DFT results

When ScTl2SbTe4 in P2/m is calculated with r²SCAN+rVV10, the formation energy is -0.66 eV/atom.
When Zr2TiN in Immm is calculated with r2SCAN, the formation energy is -1.04 eV/atom.
We ran r2SCAN on PtOs5B4 in P-6m2 and found that its formation energy is -0.16 eV/atom.
We ran r2SCAN on YTa3N6 in P212121 and found that its formation energy is -1.42 eV/atom.
When MoWSi4 in Cmmm is calculated with r²SCAN+SOC, the formation energy is -0.38 eV/atom.
When Co2GeSi in P2_1 is calculated with r2SCAN, the formation energy is -0.22 eV/atom.
When Li6SbOF in F-43m is calculated with r²SCAN+rVV10, the formation energy is -1.52 eV/atom.
We ran r2SCAN on AlRaH5 in Pna2_1 and found that its formation energy is -0.41 eV/atom.
When Rb8As2Te in Immm is calculated with r²SCAN+rVV10, the formation energy is -0.63 eV/atom.
We ran HSE06 on GaInSc2LuN5 in Imm2 and found that its formation energy is -1.11 eV/atom.
When Ba4SiAs4 in P-43n is calculated with r²SCAN+rVV10, the formation energy is -1.24 eV/atom.
When Ni2Co2GeSi in P4mm is calculated with r2SCAN (remark: doubtful), the formation energy is -0.17 eV/atom.
When La3Zn4Sn4 in Immm is calculated with r2SCAN, the formation energy is -0.60 eV/atom.
We ran HSE06 on Ag2CaP in Cm and found that its formation energy is -0.36 eV/atom.
When Ti2ZrS3Se3 in P3m1 is calculated with vdW-DF (remark: doubtful: it includes the strain energy of another functional's geometry), the formation energy is -1.39 eV/atom.
We ran r2SCAN on Al3Ag2CuO6 in C2/m and found that its formation energy is -2.25 eV/atom.
We ran r²SCAN+rVV10 on VCuAg2Te4 in P-42m and found that its formation energy is -0.20 eV/atom.
We ran r²SCAN+rVV10 on BiCu(CO3)2 in P63/mmc and found that its formation energy is -1.07 eV/atom.
When W3Ta2Ge2Si8 in I4/mmm is calculated with r²SCAN+rVV10, the formation energy is -0.29 eV/atom.
We ran PET-MAD-S 1.6 (machine-learned potential) on ThSrF6 in Fm-3m and found that its formation energy is -4.32 eV/atom.
We ran r2SCAN on LiBC7 in Pnma and found that its formation energy is -0.08 eV/atom.
When FeMnO3 in C2/m is calculated with r²SCAN+U, the formation energy is -1.80 eV/atom.
We ran BEEF-vdW on InAu2Sb in Amm2 and found that its formation energy is -0.09 eV/atom.
We ran HSE06 on Ga2Pd2Sc in P-3m1 and found that its formation energy is -0.87 eV/atom.
We ran PBEsol on SrGaP in P4/nmm and found that its formation energy is -0.68 eV/atom.
We ran r2SCAN on CaCTeO5 in Pbca and found that its formation energy is -1.93 eV/atom.
We ran optB88-vdW on AlNaGe in P4/nmm and found that its formation energy is -0.26 eV/atom.
We ran HSE06 on Ni5Ti in Cmmm and found that its formation energy is -0.17 eV/atom.
When CuRhO2 in P63/mmc is calculated with r2SCAN, the formation energy is -0.80 eV/atom.
We ran r2SCAN on La3Ru2Sn3 in C2/m and found that its formation energy is -0.68 eV/atom.
When Zr2O3(CO3) in P-1 is calculated with r²SCAN+rVV10, the formation energy is -2.91 eV/atom.
We ran r2SCAN on Y2Sc2CBi2 in I4/mmm and found that its formation energy is -0.92 eV/atom.